Compound & Symmetry & System & Method & Remark & Sommerfeld constant [mJ/(mol K²)] \\
\hline
hexagonal IrCo2 & No. 187 & - & PBEsol+DMFT & not the ground state & 38.70 \\
tetragonal Ti5Fe & No. 123 & - & PBEsol+DMFT & - & 20.970 \\
RuWO5 & Amm2 & - & PBEsol+DMFT & - & 5.803 \\
YRh3Si2 & P6/mmm & - & PBEsol+DMFT & - & 3.186 \\
monoclinic Co4Cu5Ni & No. 10 & uniaxial [100] strain of -0.8% & PBEsol+DMFT & - & 177.8 \\
tetragonal CoNiIr4 & No. 123 & - & PBEsol+DMFT & - & 24.660 \\
orthorhombic Mo2Si3C5 & No. 44 & - & PBEsol+DMFT & - & 11.08 \\
hexagonal Co6In2SnSb & No. 187 & - & PBEsol+DMFT & - & 128.1 \\
orthorhombic NbW3S4Se4 & No. 44 & - & PBEsol+DMFT & - & 9.02 \\
orthorhombic Nb5Fe & No. 65 & - & PBEsol+DMFT & - & 14.964 \\
tetragonal ZrRhAg2 & No. 139 & - & PBEsol+DMFT & - & 2.432 \\
monoclinic CoCu4 & No. 12 & - & PBEsol+DMFT & - & 27.155 \\